Computed values

At the r2SCAN meta-GGA level, Ti4GaGe (P-6m2, no. 187) shows a unit cell volume of 94.50 Å³ and a number of atoms in the cell of 6.